DFT results

Al4IrEuSi2 (P4/mmm, no. 123); r2SCAN; unscreened plasma energy of free electrons 3.19 eV; least unscreened plasma energy over polarisations 2.70 eV; lowest plasmon 16.45 eV; sunlight absorbed by an opaque piece 47 %; daylight through a 10 nm film 24 %; width of hyperbolic range 0.00 eV
Co2NdBaO5 (P4/mmm, no. 123); r2SCAN+U; unscreened plasma energy of free electrons 2.50 eV; least unscreened plasma energy over polarisations 0.11 eV; lowest plasmon 1.40 eV; width of clear window above plasmon 0.00 eV; sunlight absorbed by an opaque piece 76 %; daylight through a 10 nm film 85 %